First-principles data

| Compound | Space group | Theory | Result |
|---|---|---|---|
| monoclinic YLiAs$_2$O$_7$ | C2 | r2SCAN with spin–orbit coupling | energy separation of the spin-split valence bands 0.00 meV; energy separation of the spin-split conduction bands 0.00 meV |
| Tl3Y2SbSe6 | C2/m | r2SCAN with spin–orbit coupling | energy separation of the spin-split valence bands 0.00 meV; spin-splitting coefficient α$_{VB}$ 0.00 eV Å; energy separation of the spin-split conduction bands 0.00 meV; linear spin-splitting coefficient of the conduction band 0.00 eV Å |
| LiTlZnS2 | I-4m2 | r2SCAN with spin–orbit coupling | energy separation of the spin-split valence bands 0.00 meV; energy separation of the spin-split conduction bands 310 meV; linear spin-splitting coefficient of the conduction band 0.94 eV Å |
| monoclinic SnBa$_2$Te$_3$ | C2/c | r2SCAN with spin–orbit coupling | energy separation of the spin-split valence bands 0.00 meV; spin-splitting coefficient α$_{VB}$ 0.00 eV Å; energy separation of the spin-split conduction bands 0.00 meV; linear spin-splitting coefficient of the conduction band 0.00 eV Å |
| CsRb3Te2 | P-4m2 | r2SCAN with spin–orbit coupling | energy separation of the spin-split valence bands 0.00 meV; energy separation of the spin-split conduction bands 0.00 meV |
| monoclinic CuSrN | C2/c | r2SCAN with spin–orbit coupling | energy separation of the spin-split valence bands 0.00 meV; spin-splitting coefficient α$_{VB}$ 0.00 eV Å; energy separation of the spin-split conduction bands 0.00 meV; linear spin-splitting coefficient of the conduction band 0.00 eV Å |
| monoclinic Sr$_3$AsN | P2$_1$/m | r2SCAN with spin–orbit coupling | energy separation of the spin-split valence bands 0.00 meV; spin-splitting coefficient α$_{VB}$ 0.00 eV Å; energy separation of the spin-split conduction bands 0.00 meV; linear spin-splitting coefficient of the conduction band 0.00 eV Å |
| CaCdCl4 | P2/m | r2SCAN with spin–orbit coupling | energy separation of the spin-split valence bands 0.00 meV; spin-splitting coefficient α$_{VB}$ 0.00 eV Å; energy separation of the spin-split conduction bands 0.00 meV; linear spin-splitting coefficient of the conduction band 0.00 eV Å |
| orthorhombic barium indate | Pmm2 | r2SCAN with spin–orbit coupling | energy separation of the spin-split valence bands 0.00 meV; energy separation of the spin-split conduction bands 0.00 meV; linear spin-splitting coefficient of the conduction band 0.05 eV Å |
| cubic lead magnesium tungstate | Fm$\bar{3}$m | r2SCAN with spin–orbit coupling | energy separation of the spin-split valence bands 0.00 meV; spin-splitting coefficient α$_{VB}$ 0.00 eV Å; CB split-off energy 0.097 eV; energy separation of the spin-split conduction bands 0.00 meV; linear spin-splitting coefficient of the conduction band 0.00 eV Å |
| trigonal Cu$_2$NaKSe$_2$ | P$\bar{3}$m1 | r2SCAN with spin–orbit coupling | energy separation of the spin-split valence bands 0.00 meV; spin-splitting coefficient α$_{VB}$ 0.00 eV Å; energy separation of the spin-split conduction bands 0.00 meV; linear spin-splitting coefficient of the conduction band 0.00 eV Å |
| orthorhombic CHAgO$_2$ | Pccn | r2SCAN with spin–orbit coupling | energy separation of the spin-split valence bands 0.00 meV; spin-splitting coefficient α$_{VB}$ 0.00 eV Å; energy separation of the spin-split conduction bands 0.00 meV; linear spin-splitting coefficient of the conduction band 0.00 eV Å |
| monoclinic Sb$_2$SeS$_2$ | C2/m | r2SCAN with spin–orbit coupling | energy separation of the spin-split valence bands 0.00 meV; spin-splitting coefficient α$_{VB}$ 0.00 eV Å; energy separation of the spin-split conduction bands 0.00 meV; linear spin-splitting coefficient of the conduction band 0.00 eV Å |
| RbK2Sn2Cl7 | Imm2 | r2SCAN with spin–orbit coupling | energy separation of the spin-split valence bands 8 meV; spin-splitting coefficient α$_{VB}$ 0.32 eV Å; energy separation of the spin-split conduction bands 110 meV; linear spin-splitting coefficient of the conduction band 1.4 eV Å |
| orthorhombic PtBaS$_2$ | Cmcm | r2SCAN with spin–orbit coupling | energy separation of the spin-split valence bands 0.00 meV; spin-splitting coefficient α$_{VB}$ 0.00 eV Å; energy separation of the spin-split conduction bands 0.00 meV; linear spin-splitting coefficient of the conduction band 0.00 eV Å |
| monoclinic NaSbS$_2$O$_8$ | C2/m | r2SCAN with spin–orbit coupling | energy separation of the spin-split valence bands 0.00 meV; spin-splitting coefficient α$_{VB}$ 0.00 eV Å; energy separation of the spin-split conduction bands 0.00 meV; linear spin-splitting coefficient of the conduction band 0.00 eV Å |
| triclinic Al$_2$Fe$_3$Si$_3$ | P$\bar{1}$ | r2SCAN with spin–orbit coupling | energy separation of the spin-split valence bands 0.00 meV; spin-splitting coefficient α$_{VB}$ 0.00 eV Å; energy separation of the spin-split conduction bands 0.00 meV; linear spin-splitting coefficient of the conduction band 0.00 eV Å |
| C22H20B2F8N4 | P-1 | r2SCAN with spin–orbit coupling | energy separation of the spin-split valence bands 0.00 meV; spin-splitting coefficient α$_{VB}$ 0.00 eV Å; energy separation of the spin-split conduction bands 0.00 meV; linear spin-splitting coefficient of the conduction band 0.00 eV Å |
| monoclinic LiRbCN$_2$ | P2/c | r2SCAN with spin–orbit coupling | energy separation of the spin-split valence bands 0.00 meV; spin-splitting coefficient α$_{VB}$ 0.00 eV Å; energy separation of the spin-split conduction bands 0.00 meV; linear spin-splitting coefficient of the conduction band 0.00 eV Å |
| orthorhombic NbSc$_2$LiN$_4$ | Fmm2 | r2SCAN with spin–orbit coupling | energy separation of the spin-split valence bands 0.00 meV; energy separation of the spin-split conduction bands 0.00 meV |
| rhombohedral Tl$_3$Cs$_3$GeBr$_8$ | R$\bar{3}$m | r2SCAN with spin–orbit coupling | energy separation of the spin-split valence bands 0.00 meV; spin-splitting coefficient α$_{VB}$ 0.00 eV Å; energy separation of the spin-split conduction bands 0.00 meV; linear spin-splitting coefficient of the conduction band 0.00 eV Å |
| monoclinic PaKI$_6$ | C2/m | r2SCAN with spin–orbit coupling | energy separation of the spin-split valence bands 0.00 meV; spin-splitting coefficient α$_{VB}$ 0.00 eV Å; energy separation of the spin-split conduction bands 0.00 meV; linear spin-splitting coefficient of the conduction band 0.00 eV Å |
| Ba3B2N4 | Immm | r2SCAN with spin–orbit coupling | energy separation of the spin-split valence bands 0.00 meV; spin-splitting coefficient α$_{VB}$ 0.00 eV Å; energy separation of the spin-split conduction bands 0.00 meV; linear spin-splitting coefficient of the conduction band 0.00 eV Å |
| rhombohedral Ag$_3$NSeO$_3$ | R3c | r2SCAN with spin–orbit coupling | energy separation of the spin-split valence bands 17 meV; spin-splitting coefficient α$_{VB}$ 0.19 eV Å; energy separation of the spin-split conduction bands 1 meV; linear spin-splitting coefficient of the conduction band 0.06 eV Å |